Calculated properties

DFT-PBEsol run on rock-salt PbSe (remark: without LO-TO splitting) finished: highest optical phonon frequency at Γ = 51 cm-1 [experiment: zone-centre TO phonon = 5.4 meV (far-infrared reflection)]
PBE+D3(BJ) run on CuAu-ordered GaAlAs2, -2.4% [001] uniaxial strain finished: volume per atom = 22.8 Å^3/atom
PET-MAD-S 1.6+D3(BJ) (machine-learned potential) run on InGaSe2 (space group R3m, No. 160), nanosheet, 2L finished: cleavage energy = 0.31 J m⁻²
mBJ run on CrF3 (space group R-3c, No. 167), fluorine-site hydrogen, substituted fraction x = 1/24 finished: cell spin magnetic moment = 24 Bohr magnetons, maximum site-projected spin moment = 2.778 Bohr magnetons
DFT (r2SCAN) run on Cu7O8 (space group P2/m) (remark: the magnetic order is undecided) finished: total magnetic moment per atom = 0.17 μB/atom
DFT (r2SCAN) run on Li2MgIn3 (space group Pmma, No. 51) finished: volume per atom = 21.0 Å^3/atom
DFT (r2SCAN) run on Ca2YOF5 (space group Imm2, No. 44) finished: E_form = -4.19 eV per atom
DFT (r2SCAN) run on LuZrHgGa2 (space group Cmmm, No. 65) finished: crystallographic density Dx = 10.07 g/cm³, decomposition energy (negative if stable) = 55 meV atom⁻¹, E_coh per atom = 3.78 eV per atom, total DOS at the Fermi energy = 0.42 per eV per atom
r2SCAN+rVV10 run on ScZnGa (space group P63mc, No. 186) finished: width of the photon-energy interval showing hyperbolic behaviour = 0.02 eV, C* value in CIELAB colour space = 8, L* value = 77, a* (CIE 1976 L*a*b*) = 3, colour coordinate b* = 7, lowest principal plasma energy = 1.67 eV
optB86b-vdW run on CsCd (space group R-3m, No. 166) finished: interlayer slip barrier per unit area = 0.24 meV/Å^2, interlayer sliding barrier (at the harder gap if there are two) = 0.24 meV/Å^2
HSEsol run on K2S2 (space group P-62m, No. 189) finished: calculated minimum direct energy gap = 2.92 eV, crystallographic density Dx = 2.00 g/cm³, decomposition energy (negative if stable) = -46 meV atom⁻¹ [experiment: density = 1.97 g/cm³]
hybrid DFT (HSE06) run on SrGa2Se4 (space group Ama2, No. 40) finished: calculated energy band gap = 2.99 eV
DFT-PBE run on MnNi6In2Ge4 (space group P6/mmm, No. 191) finished: E_form = -0.17 eV per atom
DFT-PBEsol run on CoFe2O4 (space group Fd-3m, No. 227) finished: N(E) within ~0.4 eV of EF = 0.834 states/eV per atom, spin polarisation in the vicinity of the Fermi level = -93.55 %, maximum site-projected spin moment = 2.175 Bohr magnetons
r2SCAN+U run on Li2RaCoO4 (space group I-42m) finished: E_form = -1.86 eV per atom
r2SCAN+rVV10 run on quadruple perovskite Cs4Bi2CdCl12 finished: E_form = -1.82 eV per atom
hybrid DFT (HSE06) run on CsCu3Se2 (space group C2/c, No. 15) finished: total magnetic moment per atom = 0.00 μB/atom
MACE-MPA-0 (machine-learned potential) run on TaTiRu2 (space group P4/mmm, No. 123) (remark: without LO-TO splitting) finished: highest optical phonon frequency at Γ = 269 cm-1
DFT (r2SCAN) run on Eu2RhH4 (space group I4/mmm) finished: E_form = -0.60 eV per atom
DFT (r2SCAN) run on BaTi2Rh4Ge2 (space group P4/mmm, No. 123) finished: crystallographic density Dx = 8.08 g/cm³, decomposition energy (negative if stable) = 1 meV atom⁻¹, E_coh per atom = 5.37 eV per atom, total DOS at the Fermi energy = 0.27 per eV per atom
DFT-PBEsol run on C15 KBi2 finished: logarithmically averaged phonon energy ħω_log = 6.1 meV, London magnetic penetration depth of the defect-free crystal = 42 nm, superconducting coherence length in the clean limit = 275 nm, superconducting gap variation over the Fermi surface = 44 %, λ⟨ω²⟩ = 38 meV²
DFT (r2SCAN) run on double perovskite Sr2LuSbO6 (space group P21/c, No. 14) finished: crystallographic density Dx = 6.87 g/cm³, decomposition energy (negative if stable) = -83 meV atom⁻¹, E_coh per atom = 5.70 eV per atom [experiment: Sr2LuSbO6 (cubic, Fm-3m): density = 6.9 g/cm³]
HSEsol run on Cs4RbBr5 (space group Immm, No. 71) finished: volume per atom = 45.4 Å^3/atom
r2SCAN+D4 run on ZnUO4 (space group R-3m, No. 166) finished: total magnetic moment per atom = 0.00 μB/atom